DFT results

According to HSEsol, monoclinic In8Ga16AsN23 [Pm] has a calculated band gap of 1.77 eV. At the r2SCAN+rVV10 level, monoclinic Hg2CdSe3 [Cc] shows an energy of formation of -0.39 eV per atom. At the DFT (r2SCAN) level, orthorhombic La3Ge7 [Cmmm] shows a density of 6.50 g/cm³, an energy above competing phases of 141 meV/atom, a cohesive energy of 4.44 eV/atom and a states at Fermi level of 0.46 per eV per atom. According to DFT (r2SCAN), hexagonal Ca2MgBe6Al3P9 [P63] has a density of 2.42 g/cm³, an energy above competing phases of 74 meV/atom and a cohesive energy of 4.02 eV/atom. At the MS-B86bl level, monoclinic Pb4Te2Br3Cl [Cm] shows a mean electron mass of 0.25 electron masses. According to DFT (r2SCAN), hexagonal ScZrAu2Ga2 [P-6m2] has a unscreened plasma energy of free electrons of 3.13 eV, a least unscreened plasma energy over polarisations of 2.92 eV, a lowest plasmon of 13.24 eV, a sunlight absorbed by an opaque piece of 48 %, a daylight through a 10 nm film of 22 % and a width of hyperbolic range of 0.00 eV. At the DFT (r2SCAN) level, Sc3AuN [Pm-3m] shows a states at the Fermi level per eV per atom of its element (Sc 3d) of 1.58, a states at the Fermi level per eV per atom of its element (Au 5d) of 0.13 and a states at the Fermi level per eV per atom of its element (N 2p) of 0.023. According to DFT (r2SCAN), triclinic Na2InAlSeS3 [P1] has a volume of 25.3 Å³ per atom. According to DFT (r2SCAN), BaSm2Sc2O7 [P42/mnm] has a field gradient Vzz (Ba) of -11.8 ×10²¹ V/m², a field gradient's asymmetry (Ba) of 0.54, a quadrupole coupling size (Ba) of 67.3 MHz, a highest NQR line (Ba) of 35.2 MHz, a field gradient Vzz (Sc) of 2.48 ×10²¹ V/m² and a field gradient's asymmetry (Sc) of 0.33. At the SevenNet-l3i5 (machine-learned potential) level, Ba2ScO3F [P4/nmm] shows a bulk modulus of 77 GPa. At the DFT-PBEsol level, hexagonal KLaPo2 [P63/mmc] shows a density of 6.158 g/cm³, a mean distance to the nearest neighbour of 3.358 Å, a lattice constant a of 4.720 Å, a lattice constant c of 16.66 Å and a mean distance from the La site to its 6 nearest neighbours of 3.281 Å. At the DFT (r2SCAN) level, cubic NbW [Fd-3m] (-2% [001] uniaxial strain) shows a volume of 16.6 Å³ per atom. At the DFT (r2SCAN) level, orthorhombic VMn6Al5 [Immm] shows a field gradient Vzz (V) of 0.57 ×10²¹ V/m², a field gradient's asymmetry (V) of 0.09, a quadrupole coupling size (V) of 0.716 MHz and a highest NQR line (V) of 0.153 MHz. At the DFT (r2SCAN) level, rruffite (Ca2Cu(AsO4)2·2H2O) shows a gap slope with pressure of -47.1 meV/GPa, a calculated gap slope with log volume of 3.48 eV, a calculated least direct gap slope with log volume of 3.67 eV, a log moment slope with log volume of 0.03 and a hydrostatic bulk modulus of 73.8 GPa. According to r2SCAN+rVV10, orthorhombic CaLaAgTe2Se [Cmcm] has a bulk modulus of 46 GPa. According to MN15-L, cubic BaNiO3 [Pm-3m] has a net moment of 0.29 μB per atom.